Simulation summary

PET-OMat-S (machine-learned potential) predicts that A15 V₃Au has a unit cell volume of 115.7 Å³ and a number of atoms in the cell of 8.

PET-OMat-S (machine-learned potential) predicts that InGa₂Al₂As₅ (Cm) has a unit cell volume of 495.1 Å³, a number of formula units Z of 2 and a volume per atom of 24.75 Å³.

MACE-MPA-0 (machine-learned potential) predicts that LiAgTa2Se6 (R3) has a unit cell volume (hexagonal axes, 30 atoms) of 686.5 Å³.

r2SCAN predicts that Sr₂LaGa₄ (Immm) has a unit cell volume of 391.0 Å³ and a number of atoms in the cell of 14.

r2SCAN+rVV10 gives Ag₂HgTiS₄ (I4̄) a unit cell volume (Z = 2) of 369.0 Å³.

PBE gives w-boron nitride a unit cell volume (4 atoms) of 23.85 Å³ and a volume per atom of 5.962 Å³.

r2SCAN gives Fe₂Ni₇ (P6̄2m) a conventional cell volume (Z = 1) of 97.70 Å³.

r2SCAN gives Th6Mn23-type Hf₆Co₂₃ a unit cell volume (116 atoms) of 1487 Å³ and a volume per atom of 12.82 Å³.

PET-OMAD-S (machine-learned potential) predicts that hexagonal cadmium telluride has a cell volume V (4 atoms) of 137.1 Å³.

PET-OMat-S+D3(BJ) (machine-learned potential) predicts that Sc₂In₂AlN₅ (R3̄m) has a volume of the conventional unit cell (hexagonal axes, 30 atoms) of 336.6 Å³.

HSE06 gives Cu₂HgTiS₄ (I4̄2m) a unit cell volume of 327.8 Å³ and a number of formula units Z of 2.

PBE predicts that Hf9Mo3CrGa (P63/mmc) has a cell volume of 555.5 Å³ and a number of atoms in the cell of 28.

TM predicts that Nb₂Zr₄B₃C (C2) has a conventional cell volume (Z = 2) of 309.1 Å³.

PET-OMat-S (machine-learned potential) gives cubic lead hafnate (Pm3̄m) a unit cell volume of 71.62 Å³ and a number of formula units Z of 1.

PBEsol predicts that InHf₂Zr₃N₄ (C2/m) has a cell volume V (20 atoms) of 285.5 Å³ and a volume per atom of 14.27 Å³.

MACE-MPA-0 (machine-learned potential) gives SiCO₄ (P1) a volume of the unit cell (Z = 2) of 149.9 Å³.

r2SCAN predicts that BaBiO3 (P21/c) has a unit cell volume of 698.0 Å³ and a number of atoms in the cell of 40.

r2SCAN+D3(BJ)-ATM gives K₂SrCd₂O₄ (C2/m) a unit-cell volume of 331.1 Å³ and a number of formula units Z of 2.

r2SCAN predicts that MgCoPI (Pmm2) has a volume of the conventional unit cell of 103.1 Å³ and a number of formula units Z of 1.

PBEsol gives trirutile zinc tantalate a unit cell volume of 206.1 Å³, a number of atoms in the cell of 18 and a volume per atom of 11.45 Å³.

r2SCAN gives Pb2TiMoO6 (I4/m) a cell volume V of 249.5 Å³ and a number of formula units Z of 2.

GFN1-xTB (tight binding) predicts that HfSi₂N₄ (P2₁/m) has a cell volume V of 179.6 Å³ and a number of formula units Z of 2.

PBEsol gives scandium aluminate (R3m) a volume of the unit cell (hexagonal axes, Z = 3) of 155.5 Å³.

PBEsol predicts that Co₆AsP (C2) has a volume of the conventional unit cell of 347.7 Å³ and a number of formula units Z of 4.

LDA predicts that Mo2SSe3 (P3m1) has a conventional cell volume (6 atoms) of 113.7 Å³.

PBEsol gives Hg5ZnS5Se (P2) a volume of the unit cell (12 atoms) of 298.4 Å³.

r2SCAN predicts that Sc₄CSb₂ (I4/mmm) has a volume of the conventional unit cell (Z = 2) of 293.0 Å³ and a volume per atom of 20.93 Å³.

r2SCAN predicts that Ca6MnN5 (P63/mcm) has a conventional cell volume of 407.3 Å³, a number of formula units Z of 2 and a volume per atom of 16.97 Å³.

HSE06 predicts that In4GaSb5 (R-3m) has a cell volume V (hexagonal axes) of 813.0 Å³ and a number of formula units Z of 3.

r2SCAN predicts that chromium vanadate (Cc) has a unit-cell volume (Z = 4) of 238.3 Å³.

PET-OMat-S (machine-learned potential) gives MnFe₃Ge₄ (R3) a cell volume V (hexagonal axes, Z = 3) of 311.2 Å³.

r2SCAN gives Hf₂Fe₃Si (P6₃/mmc) a unit cell volume (Z = 2) of 169.9 Å³ and a volume per atom of 14.16 Å³.